Calculated properties

Ba12FeSi3S20 in Pm by r2SCAN+rVV10 -> mean phonon frequency (Ba) 85 cm-1, mean phonon frequency (Fe) 230 cm-1, mean phonon frequency (Si) 408 cm-1, mean phonon frequency (S) 210 cm-1
MgPd8Te2 in C2/m by r2SCAN -> colour CIELAB (L*) 82, colour CIELAB (a*) -2, colour CIELAB (b*) 3, colour CIELAB (C*) 3
Pb4SnZnTe6 in P1, neutral Pb on the Te site (Pb_Te) (next to 6 Pb), 36-atom supercell, referenced to the pure elements by PBEsol -> formation energy 2.1 eV
Ba3Zn2P4 in C2/m, at 600 K by r2SCAN+rVV10 -> cubic forces at classical thermal displacements percent of harmonic 29, four phonon percent of heat carrying phonons scattering 11, tunnelling percent of conductivity 12
C6H2B2Cl2O4 in P-1, at 2 GPa by LDA (remark: doubtful) -> hole mass (harmonic mean over directions) 1.572 m_e
MgTi3N in Pm-3m by PBEsol -> bulk modulus 150 GPa
Cd4Ag4Bi3Sb in I4mm by r2SCAN -> lowest optical phonon at the zone centre (negative if imaginary) 19.24 cm⁻¹
Cu3VTe3S(11-20) surface in R3m, terminated by CuTe over CuVTeS by r2SCAN -> outer atoms move out from slab middle (Cu) -0.31 Å, outer atoms move out from slab middle (Te) 0.00 Å